Simulation summary

r2SCAN+rVV10 gives Cu₅S₄ [P3m1] a volume of the unit cell of 145.4 Å³ and a number of formula units Z of 1.